First-principles data

compound	space group	functional	result
Ra4HfO6	R-3c, #167	r²SCAN	unit cell volume (hexagonal axes, Z = 6) 1307 Å³
La3Nb2Ge2	Cmcm	r²SCAN	unit cell volume (28 atoms) 742.6 Å³
NbAl	I41/amd	GGA-PBEsol	unit-cell volume (Z = 4) 132.1 Å³
potassium tetrabromoplatinate	P4/mmm, #123	GGA-PBEsol	unit cell volume 232.0 Å³; number of formula units Z 1